First-principles data

BaCaHg2Al2 in P-3m1 by SevenNet-l3i5 (machine-learned potential) -> conventional cell volume 169.1 Å³, number of formula units Z 1